First-principles data

monoclinic ZrO2 (P21/c), C on O's site
functional: PBE0
remark: C_O(+6) may not be converged
metastable (6+/5+) level relative to the valence band maximum: 3.40 eV

zinc-blende ZnSe (F-43m), N on Se's site next to N on Se's site
functional: HSE
remark: the host may rearrange around N_Se–N_Se(+2)
metastable (2+/+) level relative to the valence band maximum: 1.47 eV
metastable (2+/+) level's depth below the conduction band minimum: 0.95 eV

monoclinic HfO2, Sn at the Hf position
functional: HSE
metastable acceptor ionization energy (0/−): 4.76 eV
metastable (0/−) level's depth below the conduction band minimum: 0.92 eV
metastable (−/2−) level relative to the valence band maximum: 4.31 eV
metastable (−/2−) level's depth below the conduction band minimum: 1.37 eV

bixbyite In2O3 (Ia-3), vacancy of In next to a vacancy of O
functional: r²SCAN
metastable (+/0) level relative to the valence band maximum: 0.56 eV
metastable acceptor ionization energy (0/−): 0.74 eV